monoclinic HfO<sub>2</sub>, copper–tin complex (Cu<sub>i</sub>–Sn<sub>Hf</sub>) by r2SCAN (remark: some electrons of Sn_Hf–Cu_i(-3) may be the host's own; the host may rearrange around Sn_Hf–Cu_i(-3)) => binding energy for Sn<sub>Hf</sub>′′ + Cu<sub>i</sub>′ ⇌ (Sn<sub>Hf</sub>–Cu<sub>i</sub>)′′′ (energy released on pairing) 0.17 eV